* MgVOsIr (P4mm): DFT-r2SCAN volume of the conventional unit cell 113.4 Å³, number of atoms in the cell 8